DFT results

| formula | space group | theory | formation energy [eV per atom] |
|---|---|---|---|
| Pd2Se3 | Cmcm, #63 | r2SCAN+rVV10 | -0.3 |
| PdAu2In | P4/mmm | DFT (PBEsol) | -0.3 |